Computed values

Task: estimate the DFT-PBEsol result for Heusler LiPd2Ge.
Answer: volume of the unit cell 215.9 Å³ and number of formula units Z 4

Task: estimate the PET-MAD-S 1.6 (machine-learned potential) result for trigonal Al1 C1 Mo1 [P31m, trigonal].
Answer: unit cell volume (9 atoms) 107.6 Å³